Crystal; Space group; Theory; Plasma frequency [eV]; Rms Fermi velocity [×10⁵ m/s]; Resistivity times mean free path [×10⁻¹⁶ Ω m²]; Lowest plasma frequency [eV]; Highest plasma frequency [eV]; Resistivity times mean free path along best axis [×10⁻¹⁶ Ω m²]
PrPdP; P63/mmc; DFT (r2SCAN); 2.73; 4.58; 34.8; 1.47; 3.17; 27.2
TaRu3Al2; P4/mmm; DFT (r2SCAN); 4.89; 6.42; 14.3; 4.61; 5.02; 13.6
Zr2CoSi; Amm2; DFT (r2SCAN); 2.33; 2.34; 22.6; 2.07; 2.58; 17.2
SrPt2Al; Pnma; DFT (r2SCAN); 3.46; 5.66; 24.3; 2.97; 4.11; 18.0
IrCu3Zn4; Pmma; DFT (r2SCAN); 5.78; 6.97; 11.3; 4.63; 6.44; 9.59
CaSc3Rh4; R-3m; DFT (r2SCAN); 5.21; 7.39; 14.3; 5.13; 5.36; 13.7
Mo3B2; Immm, orthorhombic; DFT (r2SCAN); 4.79; 4.57; 10.5; 4.21; 5.35; 8.41
Al5ZnAg6; C2/m, monoclinic; DFT (r2SCAN); 7.21; 10.2; 10.4; 6.65; 7.70; 8.82
Rh3Ti5; P4/mmm, tetragonal; DFT (r2SCAN); 3.38; 3.12; 14.6; 1.73; 3.95; 10.9
W2CrMn5B2; P4/mbm; DFT (r2SCAN); 2.62; 2.25; 17.8; 1.67; 3.87; 9.24
InZn2SrGe; I4mm, tetragonal; DFT (r2SCAN); 4.73; 9.22; 21.5; 3.04; 5.37; 17.0
TaGeSi; P4/nmm; DFT (r2SCAN); 4.23; 5.18; 14.9; 3.06; 4.71; 12.2